DFT results

Q: What does r2SCAN+U give for LaMnRhO4 (Pnma)?
A: The cell volume is 340.5 Å³ and the number of formula units Z is 4.

Task: estimate the r2SCAN+D3(BJ) result for C18H10Cl2 (P-1) (remark: doubtful: the cell isn't fully relaxed).
Answer: unit cell volume 615.5 Å³ and number of formula units Z 2

Task: estimate the LDA result for TaNi (P4/nmm).
Answer: unit cell volume (4 atoms) 54.80 Å³

Q: What does LDA give for FeCu (P4/mmm)?
A: The unit cell volume is 21.69 Å³ and the number of formula units Z is 1.

Q: What does r2SCAN give for Mo2CrSi6 (I4/mmm)?
A: The unit cell volume (Z = 2) is 230.8 Å³.

Task: estimate the PBEsol result for TaNbP2 (P-3m1).
Answer: unit cell volume 125.2 Å³, number of formula units Z 2 and volume per atom 15.65 Å³

Q: What does r2SCAN give for LiAgB2 (P3m1)?
A: The unit cell volume is 46.92 Å³, the number of formula units Z is 1 and the volume per atom is 11.73 Å³.

Task: estimate the r2SCAN+U result for Ba3Fe2AlO9 (P-3m1).
Answer: unit cell volume 184.8 Å³ and number of formula units Z 1

Q: What does r2SCAN give for CdGdPtGe2 (F222)?
A: The cell volume (Z = 4) is 391.5 Å³.

Q: What does PBEsol give for zinc-blende Sn0.5Ge0.5?
A: The unit-cell volume (8 atoms) is 228.1 Å³ and the volume per atom is 28.52 Å³.

Task: estimate the r2SCAN result for HfTa4As4 (I4/m).
Answer: unit cell volume (Z = 2) 341.6 Å³

Q: What does PBEsol give for cubic tungsten trioxide?
A: The unit-cell volume is 55.23 Å³ and the number of atoms in the cell is 4.

Q: What does r2SCAN+U give for ferric oxide (P6_3/mmc)?
A: The unit cell volume (10 atoms) is 107.1 Å³.

Task: estimate the r2SCAN+rVV10 result for K3Ru4P5 (C2/m).
Answer: volume of the conventional unit cell 511.7 Å³ and number of atoms in the cell 24

Task: estimate the r2SCAN result for Ni2RhPtSi2 (P-62m).
Answer: cell volume (Z = 3) 221.4 Å³

Task: estimate the r2SCAN+U result for NiMn3O8 (R-3m).
Answer: unit cell volume (hexagonal axes, 36 atoms) 385.6 Å³